DFT results

crystal, space group, functional, result
K2Y2US6, C2/m, r²SCAN+rVV10, shortest U–S bond length 2.71 Å; shortest Y–S bond length 2.74 Å; shortest K–S bond length 3.20 Å
RaZr(PO4)2, C2/m, r²SCAN, shortest P–O bond length 1.51 Å; shortest Zr–O bond length 2.03 Å; shortest Ra–O bond length 2.92 Å
LaMgAg, P-62m, r²SCAN, shortest Mg–Ag bond length 2.86 Å; shortest La–Ag bond length 3.22 Å
SrPdCuZn, R3m, r²SCAN, shortest Cu–Zn bond length 2.53 Å; shortest Pd–Zn bond length 2.53 Å; shortest Sr–Cu bond length 3.01 Å
Tl2MnScO6, P1, r²SCAN, shortest Mn–O bond length 1.90 Å; shortest Sc–O bond length 2.06 Å; shortest Tl–O bond length 2.13 Å
PdPt6Sb2, Immm, r²SCAN, shortest Pt–Sb bond length 2.64 Å; shortest Pd–Pt bond length 2.81 Å
Cs3Rb2Cl3F2, I4/mmm, r²SCAN+rVV10, shortest Rb–F bond length 2.65 Å; shortest Cs–F bond length 2.74 Å; shortest Cs–Cl bond length 3.37 Å
vanadium digermanide, Fddd, r²SCAN, shortest V–Ge bond length 2.53 Å